DFT results

Calculations on Ni5Zn2 (space group Cccm) with r2SCAN yield a mean Bader atomic volume of nickel of 11.5 Å^3 and a mean Bader atomic volume of zinc of 11.8 Å^3.
With r2SCAN, we obtain for Ba2Ag12Al5 (space group R-3m) a mean Bader atomic volume of barium of 25.9 Å^3, a mean Bader atomic volume of silver of 21.6 Å^3 and a mean Bader atomic volume of aluminum of 13.4 Å^3.
Calculations on Ba2Pd2Ga (space group Immm) with r2SCAN yield a mean Bader atomic volume of barium of 28.4 Å^3, a mean Bader atomic volume of palladium of 26.6 Å^3 and a mean Bader atomic volume of gallium of 24.4 Å^3.
Calculations on YAg6Zn6 (space group Immm) with r2SCAN yield a mean Bader atomic volume of yttrium of 16.1 Å^3, a mean Bader atomic volume of silver of 19.1 Å^3 and a mean Bader atomic volume of zinc of 14.1 Å^3.